r²SCAN run on Cs2GeF2Br3Cl (Fmm2, No. 42) finished: conventional cell volume (36 atoms) = 1136 Å³
r²SCAN run on SrEu(CN2)I2 (Cm, No. 8) finished: conventional cell volume (14 atoms) = 407.0 Å³, volume per atom = 29.07 Å³
r²SCAN run on KCo2S2 (I4/mmm, No. 139) finished: unit cell volume = 184.4 Å³, number of formula units Z = 2, volume per atom = 18.44 Å³
optB86b-vdW run on PtGe2 (Cmce, No. 64) finished: conventional cell volume = 210.5 Å³, number of formula units Z = 4
r2SCAN+rVV10 run on TeF6 (Pnma, No. 62) finished: unit cell volume (Z = 4) = 384.7 Å³
r²SCAN run on Co4Si3Ge5 (P-43m) finished: volume of the conventional unit cell (12 atoms) = 165.3 Å³
MACE-MPA-0+D3(BJ) (machine-learned potential) run on TaNbSb2 (Imm2, No. 44) finished: cell volume = 166.7 Å³, number of atoms in the cell = 8
r2SCAN+rVV10 run on Nb3TeBrCl6 (P3m1, No. 156) finished: volume of the unit cell = 276.4 Å³, number of formula units Z = 1
SevenNet-l3i5 (machine-learned potential) run on WCo12 (Im-3, No. 204) finished: unit cell volume (26 atoms) = 298.9 Å³
PBEsol run on VRh2Pt (Ama2) finished: cell volume V (16 atoms) = 217.3 Å³
r²SCAN run on CaMgSi (F-43m, No. 216) finished: unit-cell volume = 305.6 Å³, number of formula units Z = 4
PET-OMat-S+D3(BJ) (machine-learned potential) run on Cs4HfZrBr12 (R-3m, No. 166) finished: volume of the unit cell (hexagonal axes) = 1934 Å³, number of atoms in the cell = 54